Computed values

Formula & Symmetry & Method & Remark & Result \\
\hline
Zr2Pd2In & P4/mbm, no. 127 & r²SCAN & - & unit cell volume (10 atoms) 193.2 Å³ \\
Mg2PtCuIn2 & Fdd2, no. 43 & GGA-PBE & - & unit cell volume (48 atoms) 936.0 Å³; volume per atom 19.50 Å³ \\
GeTiO4 & P-421m, no. 113 & PET-OMAD-S (machine-learned potential) & - & unit cell volume 118.6 Å³; number of atoms in the cell 12; volume per atom 9.880 Å³ \\
MgCd2Se3 & Cmc21, no. 36 & r²SCAN & - & unit cell volume (Z = 4) 671.0 Å³; volume per atom 27.96 Å³ \\
Rb2SI4 & I4/mmm, no. 139 & rSCAN & - & unit cell volume (Z = 2) 655.0 Å³; volume per atom 46.78 Å³ \\
Li3Sb4O12 & P-1, no. 2 & r2SCAN+rVV10 & - & unit cell volume 445.0 Å³; number of formula units Z 2; volume per atom 11.71 Å³ \\
Cu5Si2 & C2/m, no. 12 & r²SCAN & - & unit cell volume 336.3 Å³; number of formula units Z 4 \\
Gd2Zr3Ir3 & P63/mcm & PBE+U & - & unit cell volume 339.7 Å³; number of atoms in the cell 16; volume per atom 21.23 Å³ \\
GeSi2C3 & C2/m & GGA-PBEsol & - & unit cell volume 271.5 Å³; number of atoms in the cell 24 \\
Pt3Cu2 & R-3m, no. 166 & GGA-PBEsol & - & unit cell volume (hexagonal axes, Z = 3) 206.1 Å³ \\
Mn3Pd2PtNi6 & C2/m, no. 12 & HSE03 & doubtful: the cell isn't fully relaxed & unit cell volume 323.6 Å³; number of atoms in the cell 24 \\
YBi2O4Br & P4/mmm & GGA-PBEsol & - & unit cell volume (Z = 1) 135.7 Å³; volume per atom 16.97 Å³ \\